Calculated properties

- Zn0.75Mg0.25Al2O4 in Fd-3m, random alloy: hybrid DFT (HSE06) calculated E$_{gap}$ with SO coupling 6.22 eV, calculated E$_g$ bowing factor 0.37 eV
- cesium sodium hafnium sulfide (CsNaHfS$_3$) in Cmcm: r2SCAN+rVV10 energy offset between the first and second valence bands 0.14 eV
- Zr2Si in I4/mcm: DFT (r2SCAN) formation energy with respect to competing phases -46 meV atom⁻¹, total density of states (TDOS) at E$_F$ 0.44 per eV per atom
- Ag$_5$AuSn$_2$ intermetallic in Pbam: DFT (r2SCAN) ħω_p (intraband, unscreened) 7.17 eV, lowest principal unscreened plasma frequency 7.01 eV, plasmonic quality factor −ε$_1$/ε$_2$ at 633 nm 1.3, solar absorptance of an opaque sample 21 %, visible light transmittance of a 10 nm film 32 %, energy width ΔE of the hyperbolic window 0.00 eV
- CsF$_{13}$Sb$_4$ in I-4: DFT (r2SCAN) ab-plane hole mass 6.6 m₀, hole effective mass along the c axis 5.6 m₀
- PuCoC2 in Amm2: DFT (r2SCAN) Bader partial charge averaged over Pu sites 1.64 e, Bader partial charge averaged over Co sites 0.23 e, Bader partial charge averaged over C sites -0.93 e
- cinnabar-type mercury(II) telluride(11-20) surface, top layer Te, then 2 Hg (out of 3 Hg) and Te, from the bulk band edges: r2SCAN+rVV10 surface electron affinity 4.5 eV; vs measured: HgTe (F-43m): surface electron affinity = 5.5 eV
- Mg7Sn2Bi2 in Cmmm: hybrid DFT (HSE06) calculated E$_g$^dir 0.18 eV, calculated E$_{gap}$ with SO coupling 0.00 eV
- C$_{13}$H$_{11}$Br$_2$NO$_3$S$_2$ in P-1: r2SCAN+rVV10 m$_e$* 9.40 m₀
- Sr2GeO4 in P21/c, interstitial O, in the growth that favours it most: r2SCAN with HSE06 band edges defect formation energy at mid-gap 2.07 eV
- Br$_4$S$_9$V$_4$ in P4/nmm, at T = 300 K: r2SCAN+rVV10 median MFP of heat-carrying phonons 25 nm, median phonon group velocity (heat-carrying modes) 1.7 km/s, median relaxation time τ of the heat carriers 14 ps
- uranium zirconium sulfide (U$_2$ZrS$_5$) in Pnma, at T = 600 K: DFT (r2SCAN) lattice thermal conductivity κ$_L$ 1.2 W/(m K), isotope-pure lattice thermal conductivity (LTC) 1.2 W/(m K), lattice thermal conductivity at a grain size of 100 nm 0.96 W/(m K), phononic thermal diffusivity 0.62 mm²/s, C$_V$ 1.91 MJ/(m³ K), anharmonic phonon linewidth as a percentage of phonon frequency (weighted by heat capacity) 4.2
- Na4Ag2BiP in Amm2: DFT (r2SCAN) m$_e$* along a 0.17 m₀, electron effective mass along [001] 0.51 m₀, electron m* (∥ b) 0.79 m₀
- Ba$_2$CaAl intermetallic in P4/mmm: DFT-PBEsol min. optical phonon freq. at Γ (imag. as negative) 66.99 cm⁻¹, ab-plane electron-phonon resistivity at 300 K 51.03 uOhm cm, phonon contribution to the c-axis resistivity at 300 K 115.6 uOhm cm, electron-phonon coupling constant λ 0.376, 300 K electron mean free path 4.903 nm
- La6BiSe5 in C2/m: r2SCAN+rVV10 real part ε$_1$ of the complex permittivity for 633 nm light 2.2, imaginary relative permittivity (2nk) at 633 nm 2.6
- sodium indium chloride (Na$_2$InCl$_5$) in Cmcm: r2SCAN+rVV10 EFG V$_{zz}$ (Na) 0.64 ×10²¹ V/m², η of the EFG at Na 0.11, Na quadrupolar coupling magnitude 1.61 MHz, highest NQR transition frequency for Na 0.804 MHz, EFG V$_{zz}$ (In) 15.2 ×10²¹ V/m², η of the EFG at In 0.09
- silver orthovanadate (Ag$_3$VO$_4$) in P-43n: DFT (r2SCAN) calculated E$_g$^dir 1.25 eV
- Co$_7$Ni$_2$Cu intermetallic in P3m1, palladium-on-nickel substitution (site 2 of 2), x_Pd = 25%: DFT (r2SCAN) lattice parameter a 2.496 Å, c-axis lattice parameter 20.39 Å, ⟨d⟩ from the doped site to its 12 NNs 2.583 Å, volumetric strain based on volume per atom 2.597 %
- AsLa$_3$OSb in P2$_1$/m: r2SCAN+rVV10 atomic volume 30 A^3/atom
- tantalum hafnium carbide (TaHfC) in P-1: DFT-PBEsol atomic volume 15 A^3/atom
- amorphous Al$_{0.86}$Hf$_{0.07}$Si$_{0.07}$O$_{1.57}$: r2SCAN+rVV10 (remark: a learned potential made the glass) Cahill-Pohl minimum thermal conductivity at 300 K 1.4 W/(m K), glass-limit thermal conductivity from Cahill's formula for T ≫ Θ$_D$ 1.7 W/(m K), v$_L$ 7.29 km/s, transverse sound velocity 4.00 km/s
- I4/mcm Ta2Si(101) on P21/m HfS3(001): r2SCAN+rVV10 with HSE06 band edges (remark: this method failed a lab check: a barrier's change between two metals on one substrate) Φ$_{Bn}$ 0.223 eV, Φ$_{Bp}$ 1.71 eV
- Mg2Sc2Au2AgZn in P-4m2: HSEsol electronic density of states near the Fermi level (within about 0.2 eV) 0.446 states/eV per atom
- Sc$_5$RuIn$_4$ intermetallic in P4/mmm: DFT (r2SCAN) volume scaling exponent of the magnetic moment 1.29, bulk modulus −V(∂P/∂V) 77.5 GPa